Calculated properties

AM05 predicts that Sr2ZnO2Cl2 [C2/m] has a unit cell volume of 278.9 Å³ and a number of formula units Z of 2.
PET-MAD-S 1.6 (machine-learned potential) predicts that GeSi3 [C2/m] has a unit cell volume (16 atoms) of 332.0 Å³ and a volume per atom of 20.75 Å³.
r²SCAN gives GdPtGe2 [Immm] a unit cell volume (32 atoms) of 625.6 Å³.
r²SCAN gives ThCu2Ge2 [I4/mmm] a unit cell volume of 175.4 Å³ and a number of atoms in the cell of 10.
PBE gives gallium(III) antimonide [Immm] a unit cell volume (4 atoms) of 97.22 Å³.
OFR2 predicts that LaIrSiC [P4/nmm] has a unit cell volume of 136.7 Å³ and a number of formula units Z of 2.
r2SCAN+rVV10 predicts that RbLi2AgBr4 [I-42m] has a unit cell volume (16 atoms) of 454.4 Å³.
r²SCAN predicts that Rb3TlCu2Nb2O2Te6 [P-1] has a unit cell volume (32 atoms) of 1073 Å³.
HSE06 gives Ta4NiCo [I422] a unit cell volume of 184.0 Å³ and a number of atoms in the cell of 12.
MACE-MPA-0 (machine-learned potential) predicts that NiAlP [F-43m] has a unit cell volume (12 atoms) of 165.1 Å³.
LDA predicts that InGaO3 [R3c] has a unit cell volume (hexagonal axes, Z = 6) of 325.7 Å³.
r²SCAN gives Ba2LaAg2 [P2_1/m] a unit cell volume of 2927 Å³ and a number of atoms in the cell of 80.
PBEsol gives ScAsS3Se [P1] a unit cell volume (Z = 1) of 142.1 Å³.
r²SCAN gives HfZrTiNi4As4 [Pm] a unit cell volume of 170.6 Å³ and a number of formula units Z of 1.
PBEsol gives KLiNb2O6 [R3] a unit cell volume (hexagonal axes) of 371.1 Å³ and a number of atoms in the cell of 30.
r²SCAN predicts that wurtzite magnesium telluride has a unit cell volume of 135.3 Å³ and a number of formula units Z of 2.
r²SCAN predicts that Yb2CrO6 [C2/c] has a unit cell volume of 424.8 Å³, a number of atoms in the cell of 36 and a volume per atom of 11.80 Å³.
r2SCAN+rVV10 predicts that Ag2S2O5 [P1] has a unit cell volume (63 atoms) of 865.6 Å³.
r2SCAN+rVV10 gives Ag2Te3 [Fdd2] a unit cell volume of 1055 Å³ and a number of formula units Z of 8.
r²SCAN predicts that Ti4N5 [I4/m] has a unit cell volume (18 atoms) of 183.1 Å³.
PET-OMat-S (machine-learned potential) gives Sc2IrNi3 [R-3m] a unit cell volume (hexagonal axes) of 259.9 Å³, a number of atoms in the cell of 18 and a volume per atom of 14.44 Å³.
r2SCAN+U gives BaCoO2 [P3_121] a unit cell volume of 202.0 Å³, a number of atoms in the cell of 12 and a volume per atom of 16.83 Å³.
BLYP predicts that cubic perovskite strontium manganese trioxide (remark: not the ground state) has a unit cell volume (5 atoms) of 58.78 Å³.
r²SCAN predicts that BaCF [C2/m] has a unit cell volume (12 atoms) of 258.1 Å³.
PBEsol gives Li3Ag4Au4 [Cm] a unit cell volume (Z = 2) of 350.6 Å³.
r²SCAN gives Mg2Ni2In [Immm] a unit cell volume of 164.0 Å³ and a number of formula units Z of 2.
MACE-MPA-0 (a learned potential that was trained on PBE), at its own relaxed structure and not DFT's predicts that B1 sodium iodide has a unit cell volume (8 atoms) of 279.0 Å³.
HSEsol predicts that Au8In7SnSe16 [P-4] has a unit cell volume (Z = 2) of 1804 Å³.
PBEsol predicts that rock-salt stannous sulfide has a unit cell volume (8 atoms) of 189.2 Å³.
HSE06 predicts that MoW3N8 [P-6m2] has a unit cell volume of 112.2 Å³ and a number of formula units Z of 1.
r2SCAN+U gives Ge2VO6 [Pmn2_1] a unit cell volume (Z = 2) of 170.5 Å³.
SCAN predicts that graphite (carbon) [P6_3/mmc] has a unit cell volume of 36.24 Å³, a number of atoms in the cell of 4 and a volume per atom of 9.060 Å³.